1. HfCu₂Ba₂S₅ (No. 12): r2SCANh cell volume V (Z = 2) 445.2 Å³
2. Ta₄Ge (No. 5): r2SCAN meta-GGA cell volume V 2810 Å³, number of atoms in the cell 160, volume per atom 17.56 Å³
3. Al₄Pt₂Co (No. 166): GGA-PBEsol cell volume V (hexagonal axes) 304.7 Å³, number of formula units Z 3
4. S4O4 (Immm): r2SCAN+rVV10 cell volume V (Z = 2) 303.8 Å³